Simulation summary

With r²SCAN+U, we obtain for Ca2NiPoO6 in P21/c a Ni quadrupolar coupling constant CQ (absolute value) of 1.94 MHz, a Ni NQR frequency ν_NQR (highest line) of 0.980 MHz, an electric field gradient Vzz at Po of -4.23 ×10²¹ V/m² and a polonium electric field gradient (EFG) asymmetry parameter of 0.49.